DFT results

compound	symmetry	method	result
Tl$_2$IrBr$_2$F$_4$	C2/m, no. 12	r²SCAN+rVV10	hole effective mass along the b axis 0.70 m_0; hole effective mass m$_h$* at 16° from [100] 2.6 m_0; hole effective mass m$_h$* at 16° from the (001) normal 12 m_0
C$_{10}$H$_{20}$MnO$_{12}$	P$\bar{1}$, no. 2	r²SCAN+U+rVV10	hole effective mass m$_h$* at 8° from [100] 2.7 m_0; hole effective mass at 19° from the normal to the ac plane 6.7 m_0
Cs$_2$MgCdP$_2$	P$\bar{4}$m2, no. 115	r²SCAN+rVV10	effective hole mass parallel to the ab plane 0.48 m_0; hole mass parallel to the c-axis 7.0 m_0
Rb$_3$NbTe$_3$Se	R3m, no. 160	r²SCAN+rVV10	effective hole mass parallel to the ab plane 0.73 m_0; hole mass parallel to the c-axis 2.2 m_0
Y(SeO$_4$)Cl	C2/m, no. 12	DFT (r2SCAN)	hole mass parallel to the c-axis 0.52 m_0
K2NpPuS4	P2/m	r²SCAN+rVV10	hole effective mass along the b axis 0.36 m_0; hole effective mass m$_h$* at 5° from [100] 4.3 m_0; hole effective mass m$_h$* at 5° from the (001) normal 35 m_0
Ba$_3$Se$_2$S	C2/c, no. 15	r²SCAN+rVV10	m* of holes at 13° from the normal to (100) 0.88 m_0; hole effective mass along the b axis 0.91 m_0; effective mass of holes at 13° to the c-axis 0.95 m_0
CH7N5O3	P-1	r²SCAN+rVV10	m$_h$* at 10° from [101] 13 m_0; m$_h$* at 14° from [011] 21 m_0; m$_h$* at 12° from [110] 32 m_0
RbNa$_2$ScBr$_6$	R3, no. 146	r²SCAN+rVV10	effective hole mass parallel to the ab plane 9.3 m_0; hole mass parallel to the c-axis 13 m_0
CsMnGe$_2$Br$_8$	P$\bar{1}$, no. 2	r²SCAN+U+rVV10	hole effective mass at 23° from the normal to the ac plane 1.5 m_0; hole effective mass m$_h$* at 7° from [100] 3.3 m_0; m$_h$* at 16° from [011] 4.5 m_0
K$_2$MgSi$_3$O$_8$	P1, no. 1	DFT (r2SCAN)	effective mass of holes in the [10$\bar{1}$] direction 9.4 m_0
K$_7$(O$_2$)$_6$Cl	R$\bar{3}$, no. 148	DFT (r2SCAN)	effective hole mass parallel to the ab plane 42 m_0; hole mass parallel to the c-axis 14 m_0
BaMg$_2$P$_2$	Fddd, no. 70	r²SCAN+rVV10	effective mass of holes in the a direction 0.40 m_0; hole mass parallel to the c-axis 0.45 m_0; hole effective mass along the b axis 2.1 m_0
Cs$_4$MnSbCl$_{12}$	P4/mmm, no. 123	r²SCAN+U+rVV10	effective hole mass parallel to the ab plane 6.9 m_0
Na$_4$CoRh$_3$O$_8$	R$\bar{3}$m, no. 166	r²SCAN+U	effective hole mass parallel to the ab plane 3.6 m_0; hole mass parallel to the c-axis 5.9 m_0
NH$_4$Sc(NH$_3$)F$_4$	C2, no. 5	r²SCAN+rVV10	effective mass of holes in the a direction 1.5 m_0; hole effective mass along the b axis 7.1 m_0
Rb3FeBr5	Ibam	r²SCAN+U+rVV10	hole effective mass along the b axis 30 m_0; hole mass parallel to the c-axis 47 m_0
K$_2$AgGa$_3$F$_{12}$	R$\bar{3}$m, no. 166	DFT (r2SCAN)	effective hole mass parallel to the ab plane 40 m_0
LaPtCrO6	P-31c	DFT (r2SCAN)	effective hole mass parallel to the ab plane 3.7 m_0; hole mass parallel to the c-axis 22 m_0
NaLa(SeO$_4$)$_2$	P$\bar{1}$, no. 2	DFT (r2SCAN)	m$_h$* at 19° from [11$\bar{1}$] 3.2 m_0; m$_h$* at 16° from [011] 4.8 m_0; m$_h$* at 24° from [1$\bar{1}$0] 23 m_0
RbTlS	Pnma, no. 62	r²SCAN+rVV10	hole mass parallel to the c-axis 0.93 m_0; hole effective mass along the b axis 3.9 m_0; effective mass of holes in the a direction 5.1 m_0
K$_2$AgF$_4$	P2$_1$/c, no. 14	DFT (r2SCAN)	hole effective mass along the b axis 18 m_0; m$_h$* at 24° from [101] 19 m_0
Ag$_2$MgMn$_2$O$_6$	R$\bar{3}$, no. 148	r²SCAN+U	effective hole mass parallel to the ab plane 2.1 m_0; hole mass parallel to the c-axis 2.7 m_0
BaAg$_2$SiTe$_2$Se$_2$	Fmm2, no. 42	r²SCAN+rVV10	hole effective mass along the b axis 0.28 m_0; effective mass of holes in the a direction 0.42 m_0; hole mass parallel to the c-axis 0.66 m_0
Li$_4$MnVW$_2$O$_{12}$	P1, no. 1	r²SCAN+U	m$_h$* at 4° from [110] 11 m_0; m$_h$* at 8° from [1$\bar{1}$0] 13 m_0
C12H19Cl2N3OPd	P-1	r²SCAN+rVV10	hole effective mass m$_h$* at 6° from [010] 20 m_0
Pb$_5$Ge$_3$O$_{11}$	P3, no. 143	DFT (r2SCAN)	effective hole mass parallel to the ab plane 13 m_0
GdFeO4	I41/amd, #141	r²SCAN+U	effective hole mass parallel to the ab plane 2.2 m_0; hole mass parallel to the c-axis 0.60 m_0
Bi$_2$O(SeO$_4$)$_2$	P$\bar{1}$, no. 2	DFT (r2SCAN)	hole effective mass m$_h$* at 3° from [100] 3.3 m_0; hole effective mass m$_h$* at 3° from [010] 8.4 m_0; hole effective mass m$_h$* at 2° from the (001) normal 38 m_0
Ba$_3$LaLuS$_6$	R$\bar{3}$c, no. 167	r²SCAN+rVV10	effective hole mass parallel to the ab plane 2.4 m_0; hole mass parallel to the c-axis 3.4 m_0
ZnBe$_2$S$_3$	Fdd2, no. 43	DFT (r2SCAN)	effective mass of holes in the a direction 0.52 m_0; hole mass parallel to the c-axis 0.79 m_0; hole effective mass along the b axis 1.6 m_0
MgV$_2$O$_6$	C2/m, no. 12	DFT (r2SCAN)	hole effective mass along the b axis 3.7 m_0; hole effective mass m$_h$* at 15° from the (001) normal 4.6 m_0; hole effective mass m$_h$* at 15° from [100] 7.7 m_0